[revPBE] GdFe3(BO3)4 (space group R32): formation energy = -1.96 eV per atom
[SCAN+rVV10] ZnLa₃N (space group P4/mmm): formation energy = -0.81 eV per atom
[r2SCAN+rVV10] CeRb₂Se₃ (space group C2/m): formation energy = -1.72 eV per atom
[r2SCAN-L] V₅N₆ (space group P6₃/mcm): formation energy = -1.13 eV per atom
[r²SCAN] TiW (space group P21/m): formation energy = -0.01 eV per atom
[HSE06] PtSi₃C₃Sn (space group Pm): formation energy = 0.17 eV per atom
[r²SCAN] BNbO4 (space group F-43m): formation energy = -2.69 eV per atom
[HSE06] BaNi2Si (space group Pmmn): formation energy = -0.47 eV per atom
[r²SCAN] Yb2Fe3Si5 (space group P4/mnc): formation energy = -0.48 eV per atom
[MACE-MPA-0 (machine-learned potential)] BiHf₄AsP₂ (space group P6̄m2): formation energy = -1.00 eV per atom
[PET-OMATPES (a learned potential that was trained on r2SCAN), at its own relaxed structure and not DFT's] Rb₂CO₃ (dirubidium carbonate) (space group P2₁/c): formation energy = -1.89 eV per atom; vs measured: formation enthalpy -269.6 kcal/mol, or -1.949 eV/atom (298 K)
[MACE-MPA-0 (machine-learned potential)] Cu₄Li₂Pt (space group I4/mmm): formation energy = -0.13 eV per atom